At the DFT (r2SCAN) level, Mg$_{3}$Rh$_{13}$ (Amm2) shows an average Mg Bader charge of 1.58 e and an average Rh Bader charge of -0.37 e. According to DFT (r2SCAN), VPd$_{6}$Cu (P4/mmm) has an average V Bader charge of 1.32 e, an average Pd Bader charge of -0.26 e and an average Cu Bader charge of 0.27 e. At the DFT (r2SCAN) level, Sc2FeGeSi (C2/m) shows an average Sc Bader charge of 1.51 e, an average Fe Bader charge of -0.38 e, an average Ge Bader charge of -1.06 e and an average Si Bader charge of -1.59 e. According to DFT (r2SCAN), Ni$_{5}$RuPt$_{6}$ (Immm) has an average Ni Bader charge of 0.42 e, an average Ru Bader charge of 0.42 e and an average Pt Bader charge of -0.42 e. According to r2SCAN+U, Bi12MnO20 (C2) has an average Bi Bader charge of 1.89 e, an average Mn Bader charge of 1.86 e and an average O Bader charge of -1.23 e. According to DFT (r2SCAN), Zr$_{6}$As$_{2}$N (C2/m) has an average Zr Bader charge of 0.95 e, an average As Bader charge of -1.88 e and an average N Bader charge of -1.94 e. At the r2SCAN+rVV10 level, Cs$_{3}$Zr$_{2}$I$_{9}$ (P6$_{3}$/mmc) shows an average Cs Bader charge of 0.84 e, an average Zr Bader charge of 1.68 e and an average I Bader charge of -0.65 e. According to r2SCAN+rVV10, C$_{7}$H$_{6}$BFO$_{3}$ (P-1) has an average C Bader charge of 0.11 e, an average H Bader charge of 0.28 e, an average B Bader charge of 2.30 e, an average O Bader charge of -1.37 e and an average F Bader charge of -0.69 e. At the DFT (r2SCAN) level, Sr$_{6}$CuAg$_{3}$ (P2$_{1}$/m) shows an average Sr Bader charge of 1.12 e, an average Cu Bader charge of -1.59 e and an average Ag Bader charge of -1.71 e. According to DFT (r2SCAN), BaSrCeZrO6 (P-1) has an average Ba Bader charge of 1.56 e, an average Sr Bader charge of 1.63 e, an average Ce Bader charge of 2.32 e, an average Zr Bader charge of 2.64 e and an average O Bader charge of -1.36 e. At the DFT (r2SCAN) level, Pd$_{5}$Cu$_{2}$Bi (I4/mmm) shows an average Pd Bader charge of -0.23 e, an average Cu Bader charge of 0.25 e and an average Bi Bader charge of 0.67 e. At the r2SCAN+U level, Mo4O11 (Cc) shows an average Mo Bader charge of 2.78 e. According to DFT (r2SCAN), Ni$_{3}$Si$_{2}$ (Cmcm) has an average Ni Bader charge of -0.34 e and an average Si Bader charge of 0.51 e. At the DFT (r2SCAN) level, TiSb2 (Pnma) shows an average Ti Bader charge of 1.26 e and an average Sb Bader charge of -0.63 e. At the DFT (r2SCAN) level, TlFeVSe$_{3}$ (P2$_{1}$/m) shows an average Tl Bader charge of 0.59 e, an average Fe Bader charge of 0.79 e, an average V Bader charge of 1.32 e and an average Se Bader charge of -0.90 e. At the r2SCAN+rVV10 level, C₁₁H₁₁CaNO₇ (No. 2) shows an average Ca Bader charge of 1.68 e, an average C Bader charge of 0.60 e, an average O Bader charge of -1.27 e, an average N Bader charge of -1.31 e and an average H Bader charge of 0.18 e. At the r2SCAN+rVV10 level, Rb$_{2}$NaTlBr$_{4}$ (P2/m) shows an average Rb Bader charge of 0.83 e, an average Na Bader charge of 0.89 e, an average Tl Bader charge of 0.65 e and an average Br Bader charge of -0.80 e. At the r2SCAN+rVV10 level, C$_{18}$H$_{18}$Cl$_{2}$N$_{2}$ (P2$_{1}$/c) shows an average C Bader charge of 0.12 e, an average H Bader charge of 0.05 e, an average N Bader charge of -1.30 e and an average Cl Bader charge of -0.28 e. According to r2SCAN+rVV10, Fr$_{2}$SiTe$_{4}$ (C2/m) has an average Fr Bader charge of 0.79 e, an average Si Bader charge of 1.00 e and an average Te Bader charge of -0.64 e. At the r2SCAN+rVV10 level, C$_{6}$H$_{5}$NO$_{2}$S$_{3}$ (P2$_{1}$/c) shows an average C Bader charge of 0.42 e, an average H Bader charge of 0.05 e, an average O Bader charge of -1.20 e, an average N Bader charge of -1.28 e and an average S Bader charge of 0.31 e. According to DFT (r2SCAN), Sr$_{2}$LaRh$_{9}$ (R-3m) has an average Sr Bader charge of 1.29 e, an average La Bader charge of 1.61 e and an average Rh Bader charge of -0.47 e. According to DFT (r2SCAN), ZrCrB$_{4}$ (Pbam) has an average Zr Bader charge of 1.82 e, an average Cr Bader charge of 0.87 e and an average B Bader charge of -0.67 e. At the r2SCAN+U level, Li$_{2}$PbPuCl$_{8}$ (P-1) shows an average Li Bader charge of 0.90 e, an average Pb Bader charge of 1.37 e, an average Pu Bader charge of 2.30 e and an average Cl Bader charge of -0.69 e. According to DFT (r2SCAN), Ta5Rh (C2/m) has an average Ta Bader charge of 0.28 e and an average Rh Bader charge of -1.38 e.